Computed values

r²SCAN gives ScTiPt6 (P4/mmm) an ε_1 at 633 nm of 19 and an ε_2 at 633 nm of 33.
r²SCAN+U predicts that NiMn3Sn2(PO4)6 (P1) has a total magnetic moment per atom of 0.00 μ_B/atom.